CH3Br (P21/c) by rVV10 → volume of the unit cell 266.4 Å³, number of formula units Z 4, volume per atom 13.32 Å³
InAl3P4 (P3m1) by PET-OMAD-S (machine-learned potential) → volume of the unit cell 173.1 Å³, number of formula units Z 1, volume per atom 21.63 Å³